r²SCAN run on orthorhombic Mg₂(SeO₃)F₂ (space group Pnma), small electron polaron finished: trapping energy = 1.47 eV, level below conduction band = 3.59 eV, distortion energy = 2.12 eV, hopping barrier = 0.55 eV
r2SCAN+rVV10 run on orthorhombic La₃SiSb (space group Cmmm) finished: electrons per atom (filled shells, La 5d) = 2.1, band centre from the Fermi level (filled shells, La 5d) = -1.79 eV, electrons per atom (filled shells, La 4f) = 0.1, band centre from the Fermi level (filled shells, La 4f) = -1.32 eV, electrons per atom (filled shells, Si 3p) = 2.9, band centre from the Fermi level (filled shells, Si 3p) = -1.54 eV
r²SCAN run on cubic Ta₄Ru₂N (space group Fd-3m) finished: mean Bader basin volume (Ta) = 13.8 Å³, mean Bader basin volume (Ru) = 19.3 Å³, mean Bader basin volume (N) = 10.3 Å³
r²SCAN run on Fe7Co (space group Im-3m) finished: magnetic moment = 2.52 μB/atom
HSE06 run on rhombohedral ScInTe₂ (space group R3m) finished: calculated band gap with spin-orbit coupling = 0.00 eV
r2SCAN+rVV10 run on a-Si₂₂.₈Sr₈.₉Ca₆.₉O₆₁.₄ (remark: a learned potential made the glass) finished: density = 3.091 g/cm³, Young's modulus = 65.199 GPa, mean coordination of the cations = 5.026, mean bond length = 2.100 Å, formation energy = -3.165 eV/atom
r2SCAN+U run on tapiolite FeTa₂O₆ finished: bulk modulus = 206 GPa
LDA run on orthorhombic Zr₂PtPd (space group Cmmm) finished: density of states within about 0.2 eV of the Fermi level = 0.962 states/eV per atom, mean Fermi velocity = 4.851 10⁵ m/s
r2SCAN+rVV10 run on tetragonal BaGaAlTe₄ (space group P4/nbm), temp. 600 K finished: lattice thermal conductivity = 0.91 W/(m K), isotopically pure lattice thermal conductivity = 0.92 W/(m K), lattice thermal conductivity in 100 nm grains = 0.71 W/(m K), lattice thermal diffusivity = 0.77 mm²/s, isochoric heat capacity = 1.18 MJ/(m³ K), heat capacity weighted anharmonic linewidth percent of frequency = 2.9
r²SCAN run on monoclinic Ca₃Ta₂Nb₂O₈F₂ (space group P2₁/m), temperature: 300 finished: share of the heat-carrying phonons' scattering that is by four-phonon collisions at 300 K by the Boltzmann equation in r2SCAN = 5.8 %, free path beyond which half of the heat is carried at 300 K by the Boltzmann equation in r2SCAN = 42.0 nm
r2SCAN+rVV10 run on CuSeO3 (space group P21/m) finished: electron effective mass = 3.50 m_e
r²SCAN run on orthorhombic FeNiRhIr (space group Pmm2) (remark: metallic, and in good metals electrons carry most of the heat) finished: bulk over shear modulus = 2.08, longitudinal sound speed = 5.48 km/s, transverse sound speed = 2.97 km/s, mean sound speed = 3.31 km/s, Debye temperature = 422 K, minimum lattice thermal conductivity = 1.2 W/(m K)